Simulation summary

Task: estimate the r2SCAN result for SrAl3AmO7 (strontium aluminum americium oxide) [Cmm2].
Answer: unit cell volume (48 atoms) 639.4 Å³

Task: estimate the PET-OMat-S (machine-learned potential) result for intermetallic HfTaPd10 [C2/m].
Answer: unit cell volume (Z = 2) 376.9 Å³